First-principles data

[DFT (r2SCAN)] titanium tungsten boride Ti2WB6 in P6/mmm: electrons per atom (filled shells, Ti 3d) = 2.9, band centre from the Fermi level (filled shells, Ti 3d) = -3.71 eV, electrons per atom (filled shells, W 5d) = 4.8, band centre from the Fermi level (filled shells, W 5d) = -4.90 eV, electrons per atom (filled shells, B 2p) = 2.6, band centre from the Fermi level (filled shells, B 2p) = -6.29 eV
[GW (G0W0@r2SCAN)] hafnium tin fluoride HfSn2F8 in C2/m: theoretical least direct gap = 7.12 eV, quasiparticle weight at valence top = 0.82, quasiparticle weight at conduction bottom = 0.84, theoretical band gap with spin-orbit coupling = 6.81 eV, theoretical least direct gap with spin-orbit coupling = 7.07 eV
[hybrid DFT (HSE06)] Ta-Cu-In compound TaCu2In in Fm-3m, biaxial ε_∥ = +2%, (110) plane: lowest optical phonon at the zone centre (negative if imaginary) = 124.8 cm⁻¹
[DFT (r2SCAN)] HfO2 in Pca21, Mg on Hf's site next to interstitial H: metastable transition level above valence band (0/-1) = 0.22 eV, metastable transition level above valence band (-1/-2) = 4.96 eV, metastable transition level above valence band (-2/-3) = 2.40 eV